| crystal | space group | case | theory | E_vac − E_F [eV] |
|---|---|---|---|---|
| orthorhombic CuIrO4 | Cmmm | (010) slab | r2SCAN | 7.2 |